1. CdRhTeO$_6$ [P$\bar{3}$1c]: r²SCAN absolute local spin moment on Rh including SOC 0.48 μB, total spin moment M$_{spin}$ with spin–orbit coupling (SOC) 0.99 μB per formula unit
2. Y2GaSn [Amm2]: r²SCAN worst-axis ρ$_{0λ}$ 52.1 ×10⁻¹⁶ Ω m²
3. LiPaBr$_5$ [C2/c]: r2SCAN+rVV10 shifted to the HSE06 gap refractive index at 589 nm in a direction 53° from the a axis 1.76, refractive index n$_b$ at 589 nm 1.80, index of refraction at 589 nm for light polarized 25° from the c-axis 1.80
4. Fe$_2$Pd$_4$CuPt [Cmmm], at 12 GPa: r²SCAN magnetic moment 0.99 μB per atom
5. La$_2$ScZrAs$_4$ [P2/m], neutral Zr vacancy defect (Vac$_{\mathrm{Zr}}$), 32-site supercell, all Δμ = 0 relative to the elemental phases: PET-MAD-S 1.6 (machine-learned potential) defect formation energy 4.30 eV
6. MgAu$_6$In [Amm2]: r²SCAN stiffness matrix element C$_{11}$ 167 GPa, stiffness matrix element C$_{12}$ 107 GPa, stiffness matrix element C$_{13}$ 109 GPa, stiffness matrix element C$_{22}$ 166 GPa, stiffness matrix element C$_{23}$ 121 GPa, stiffness matrix element C$_{33}$ 154 GPa
7. bilayer with InOBr on top of HfNI: r2SCAN+rVV10 with HSE06 band edges (remark: this method failed a lab check: barrier for holes) valence band step from the top layer to the bottom layer 2.74 eV
8. C32H26Mn2N4O10 [P-1]: HSE06 calculated band-gap energy 2.57 eV
9. Sc$_2$PdAl$_6$ [P$\bar{3}$m1]: r²SCAN Sc 3d orbital occupancy per atom 1.9, mean energy of the filled scandium 3d states measured from the Fermi level -1.54 eV, Pd 4d orbital occupancy per atom 9.3, mean energy of the filled palladium 4d states measured from the Fermi level -4.23 eV, Al 3p orbital occupancy per atom 2.3, mean energy of the filled aluminum 3p states measured from the Fermi level -3.43 eV
10. InSnBi (11$\bar{2}$3) surface [P6$_3$/mmc]: r2SCAN+rVV10 workfunction 4.14 eV
11. SrLa$_2$Bi$_2$O$_2$ [I4/mmm]: r²SCAN mass density 7.11 g/cm3, energy above the lowest-energy combination of other phases 33 meV per atom, energy of cohesion 5.19 eV atom⁻¹, N(E$_F$) 0.20 per eV per atom
12. Nd2HgO4 [C2/m], at 600 K: r²SCAN lattice contribution to the thermal conductivity along a within one grain of size 100 nm 2.4 W/mK, intragrain lattice thermal conductivity along b for a grain size of 100 nm 2.1 W/mK, lattice thermal conductivity along the c axis within a single 100 nm grain 2.2 W/mK